Formula  Space group  Case  Functional  Remark  min. optical phonon freq. at Γ (imag. as negative) [1/cm]
Zr3S2Se4  R3  under an applied pressure of 1 GPa  rVV10  -  62.43
Al7P4As3  R3m  -  GFN1-xTB (tight binding)  -  36.60
Co3Ag2Cu  C2/m  -  PET-OMat-S (machine-learned potential)  -  83.80
RuAuZnSn  F-43m  -  DFT-HSE06  doubtful: differences from other cells or methods may come from unequal k-meshes, smearings or other settings  81.37